Calculated properties

crystalline Re3Zr/amorphous HfO2 interface / r²SCAN with HSE06 band edges (remark: a learned potential made the glass; doubtful) / p-SBH: 3.909 eV
monolayer BiOI on TaN(100) / r²SCAN+rVV10 with HSE06 band edges (remark: this method failed a lab check: a barrier's change between two contacts, against spectra) / p-SBH: 2.85 eV
TiZr/amorphous HfO2 interface / r²SCAN with HSE06 band edges (remark: a learned potential made the glass; doubtful) / p-SBH: 4.302 eV
bcc W(100)/PbClF(001) Schottky contact / r²SCAN+rVV10 with HSE06 band edges (remark: this method failed a lab check: a barrier's change between two metals on one substrate) / p-SBH: 2.98 eV
crystalline Ti3ScN4 on amorphous ZrO2 with 7 O/nm² between them / r²SCAN with HSE06 band edges (remark: a learned potential made the glass; doubtful) / p-SBH: 4.262 eV
crystalline Cr3Hf/amorphous ZrO2 interface, interfacial oxygen 4.5 nm⁻² / r²SCAN with HSE06 band edges (remark: a learned potential made the glass; doubtful) / p-SBH: 4.175 eV
crystalline W3ZrC4/amorphous HfO2 interface, interfacial oxygen 4.5 nm⁻² / r²SCAN with HSE06 band edges (remark: a learned potential made the glass; doubtful) / p-SBH: 3.89 eV
amorphous Al0.6Si0.4O0.68N0.68 on 4H-SiC / r²SCAN with hybrid band edges (remark: a learned potential made the glass) / valence band discontinuity (barrier for holes from 4H-SiC into Al0.6Si0.4O0.68N0.68): 0.956 eV